Computed values

When Nb$_8$In (space group Fmmm) is calculated with r²SCAN+D3(BJ), the volume of the unit cell is 650.6 Å³ and the number of formula units Z is 4.
When KFe$_2$Sb$_2$ (space group I4/mmm) is calculated with PBEsol, the volume of the unit cell (10 atoms) is 222.5 Å³ and the volume per atom is 22.25 Å³.
We ran LDA on PbPd3S4 (space group Pmmm) and found that its volume of the unit cell (8 atoms) is 163.0 Å³.
When Be$_2$ZnCdSe$_3$Te (space group Pmm2) is calculated with PBE, the volume of the unit cell is 183.9 Å³ and the number of formula units Z is 1.
When Ga$_4$Al$_3$N$_7$ (space group R3m) is calculated with r²SCAN, the volume of the unit cell (hexagonal axes, Z = 3) is 373.3 Å³ and the volume per atom is 8.889 Å³.
We ran r²SCAN on C3A (space group I4/mmm) and found that its volume of the unit cell (Z = 2) is 252.3 Å³.
We ran HSE06 on Sr$_2$AgSn (space group P2$_1$/m) and found that its volume of the unit cell is 273.6 Å³ and its number of formula units Z is 2.
We ran r²SCAN+rVV10 on CeAg3Te3 (space group R-3) and found that its volume of the unit cell (hexagonal axes) is 1186 Å³ and its number of atoms in the cell is 42.
We ran r²SCAN on MnGa$_{14}$AlO$_{24}$ (space group P1) and found that its volume of the unit cell is 418.4 Å³ and its number of formula units Z is 1.
When RbCrPuO$_6$ (space group P2$_1$) is calculated with r²SCAN+U, the volume of the unit cell is 674.6 Å³ and the number of atoms in the cell is 36.
When beryllium (space group P6$_3$/mmc) is calculated with PBE, the volume of the unit cell is 16.01 Å³ and the number of atoms in the cell is 2.
We ran r²SCAN+rVV10 on SrBe(AsO$_4$)F (space group Cc) and found that its volume of the unit cell (32 atoms) is 389.8 Å³ and its volume per atom is 12.18 Å³.